Calculated properties

crystal  symmetry  case  theory  remark  magnetic moment [Bohr magnetons per atom]
Sc2CoCuC  P4/mmm  -  r²SCAN  -  0.0
Li4Ni2OF7  Cm  -  r2SCAN+U  -  0.0
CaTbPt6  P4/mmm  -  r²SCAN  4f moments left out  0.0
Hf2TiInB4  P-6m2  -  PBEsol  -  0.0
CoAu2Pd  P4/mmm  -  WC  -  0.5
tetradymite-type Sb2Te2Se  -  -  r2SCAN+rVV10  -  0.0
LiLa2RuO6  P21/c  -  r2SCAN+rVV10  -  0.0
CrSnSe2  P1  -  r²SCAN  -  0.0
CsIrPtSi2  I-4m2  -  r²SCAN  -  0.0
CrCl2  P21/c  -  r2SCAN+U  -  0.0
InNiF6(10-10) surface  R-3  4.4 Å thick film  r²SCAN  -  0.3
AgCo4Ni3  P3m1  -1.5% biaxial strain in the (0001) plane  optB88-vdW  -  1.0
Ti16Co13  I-43m  -  r²SCAN  -  0.0
Tl2CaCuCl6  P4/mmm  -  r2SCAN+rVV10  -  0.0
Sc5SbSe5  C2/m  -  r²SCAN  -  0.0
Ti3W2O10  P21/c  -  r2SCAN+U  -  0.0
La2Co4GeSi3  P4mm  -  r²SCAN  -  0.0
In2CuTiS4  Amm2  in the unit cell of In2CuMnS4  LDA  -  0.0
double perovskite Ca2FeMoO6(010) surface  -  11.0 Å thick film  r²SCAN  -  0.4
PuO2Cl2  Pnma  -  r²SCAN  -  0.4
Tl2Mn2ZrS4  C2/m  -  r²SCAN  -  0.0
CuInTeS  I212121  -  r2SCANh  -  0.0
FeTeO3F(001) surface  P21/c  18.5 Å thick film  r²SCAN  not the ground state  0.8
K2CoTe3O12  R-3m  -  r2SCAN+U  -  0.0
Pt3RhO5  P2/m  -  r2SCAN+rVV10  -  0.0
SrLa3SbSe4  R3  -  r²SCAN  -  0.0
LaTh2PuS4  P2/m  -  r²SCAN  -  0.0
Co2PtCu3  Amm2  -  r²SCAN  -  0.7
NiCuAl4  P4/mmm  -  r²SCAN  -  0.0
Ba2Ru  P-3m1  -  optB86b-vdW  -  0.0
TaWO5  C2/c  -  r2SCAN+U  -  0.0
B20 CoGe  P213  -  r²SCAN  -  0.0